According to r²SCAN+rVV10, Ba4PHS2 [Imma] has a unit cell volume (Z = 4) of 1036 Å³.

At the DFT-r2SCAN level, ScSbO4 [C2/m] shows a unit cell volume (Z = 4) of 329.1 Å³.

According to DFT-r2SCAN, Heusler Pd2HfSn [Fm-3m] has a unit cell volume of 281.8 Å³ and a number of formula units Z of 4.

According to DFT-r2SCAN, NaMnAlAs2 [I-4m2] has a unit cell volume (Z = 2) of 219.4 Å³ and a volume per atom of 21.94 Å³.

At the r²SCAN+D4 level, cuprous iodide [R-3m] shows a unit cell volume (hexagonal axes) of 655.4 Å³ and a number of atoms in the cell of 24.

According to PBE+U, LiCuV3O7 [P2_1/m] has a unit cell volume of 268.1 Å³ and a number of formula units Z of 2.

According to BEEF-vdW, grossular garnet Ca3Al2Si3O12 has a unit cell volume of 1717 Å³ and a number of formula units Z of 8.

According to DFT-r2SCAN, Sc3As2S [P-3m1] has a unit cell volume of 117.6 Å³ and a number of atoms in the cell of 6.

According to DFT-r2SCAN, W6AgSe8 [R-3] has a unit cell volume (hexagonal axes) of 950.5 Å³ and a number of atoms in the cell of 45.

According to LAK, Hf4CO3 [P4/mmm] has a unit cell volume of 97.18 Å³ and a number of formula units Z of 1.

According to r²SCAN+rVV10, Na2SnSe3 [C2/m] has a unit cell volume of 577.4 Å³ and a number of formula units Z of 4.

At the DFT (LDA) level, TiZn2Ge [P4/mmm] shows a unit cell volume of 55.61 Å³ and a number of formula units Z of 1.